DFT results

Within r2SCAN with HSE06 band edges, an O dopant on a N site (O_N) in InGaN2 (I-42d) (at the chemical potentials of the host's decomposition phases) is found to have a midgap formation energy of -0.58 eV.

Within r2SCAN with HSE06 band edges, Y vacancy in YOF (P21/c) (in the growth that favours it most) is found to have a midgap formation energy of 2.15 eV.

Within r2SCAN+rVV10 with HSE06 band edges, interstitial H (H_i) in Cd2ZnSe2S (Cmc21) (under the most favorable growth conditions for the defect) is found to have a midgap formation energy of 1.60 eV.

A Cl vacancy (V_Cl) in CdCON2H4Cl2 (P-1) (Wyckoff 2i, x = 0.29, y = 0.5, z = 0.68, at equilibrium with the decomposition phases) was studied in r2SCAN+rVV10 with HSE06 band edges, where its midgap formation energy equals 1.19 eV.

Within r2SCAN with HSE06 band edges, a Ti vacancy (V_Ti) in CaSc2TiO6 (R3) (under the most favorable growth conditions for the defect) is found to have a midgap formation energy of 3.36 eV.

Within r2SCAN with HSE06 band edges, a La dopant on a Sr site (La_Sr) in Sr6CaHf(BO3)6 (R-3) (under the most favorable growth conditions for the defect) (remark: further charges may be stable) is found to have a midgap formation energy of -0.35 eV.

A N dopant on an O site (N_O) in GaAl7O12 (R-3) (Wyckoff position 18f (0.0, 0.16, 0.25), at the chemical potential limit most favorable to the defect) was studied in r2SCAN with HSE06 band edges, where its midgap formation energy equals 2.40 eV.

An In dopant on a Cd site (In_Cd) in Cu2CdGeSe2S2 (Fmm2) (under the most favorable growth conditions for the defect) was studied in r2SCAN with HSE06 band edges, where its midgap formation energy equals 0.33 eV.

Within r2SCAN+rVV10 with HSE06 band edges, Co on Zn's site in Ag2ZnSiTe4 (I-4) (in the growth that favours it most) is found to have a midgap formation energy of 0.67 eV.

Within r2SCAN with HSE06 band edges, F on As's site in BaZnAsF (P4/nmm) (in the growth that favours it most) (remark: further charges may be stable) is found to have a midgap formation energy of 2.21 eV.

Within r2SCAN with HSE06 band edges, N on O's site in NaPr(SeO4)2 (P-1) (site 2i at 0.27 0.8 0.98, in equilibrium with the phases into which the crystal would decompose) (remark: further charges may be stable) is found to have a midgap formation energy of 4.18 eV.

Within r2SCAN with HSE06 band edges, Zn on Cu's site in Cu2ZnIn2S5 (Cm) (site 2a at 0 0 0, in the growth that favours it most) is found to have a midgap formation energy of -0.04 eV.

An Al dopant on a Mg site (Al_Mg) in perovskite KMgF3 (Pm-3m) (under the most favorable growth conditions for the defect) was studied in r2SCAN with HSE06 band edges (remark: further charges may be stable), where its midgap formation energy equals -1.50 eV.

An O vacancy (V_O) in K5AgO2S (P4/mmm) (under the most favorable growth conditions for the defect) was studied in r2SCAN+rVV10 with HSE06 band edges, where its midgap formation energy equals 1.28 eV.

N on Se's site in Zn3BeSe4 (I-42m) (in the growth that favours it most) was studied in r2SCAN with HSE06 band edges, where its midgap formation energy equals 2.18 eV.

An O dopant on a Cl site (O_Cl) in Cs2LiScCl6 (R-3m) (18h position, fractional coordinates 0.16, 0.84, 0.04, optimal growth conditions for forming this defect) was studied in r2SCAN+rVV10 with HSE06 band edges, where its midgap formation energy equals 1.18 eV.